Computed values

## rutile tin(IV) oxide
SCAN results
conventional cell volume: 72.34 Å³
number of formula units Z: 2
volume per atom: 12.06 Å³

## PdAu2Sn4 [R-3m, no. 166]
GGA-PBEsol results
conventional cell volume (hexagonal axes): 474.3 Å³
number of atoms in the cell: 21

## LuIn2Ga2N5 [Immm, no. 71]
GGA-PBEsol results
conventional cell volume (20 atoms): 230.0 Å³

## AgCuHgGeS4 [I-4, no. 82]
r²SCAN results
conventional cell volume: 342.7 Å³
number of formula units Z: 2
volume per atom: 21.42 Å³

## Hg2SeS [P21/m, no. 11]
rev-vdW-DF2 results
conventional cell volume: 208.4 Å³
number of atoms in the cell: 8

## Zr2CoRh [P4/mmm, no. 123]
HSE results
conventional cell volume: 68.71 Å³
number of atoms in the cell: 4

## Ir3Cu4Al5 [Cmm2, no. 35]
GGA-PBEsol results
conventional cell volume (24 atoms): 325.5 Å³
volume per atom: 13.56 Å³

## Al2PAs [Pmm2, no. 25]
PW91 results
conventional cell volume (12 atoms): 265.6 Å³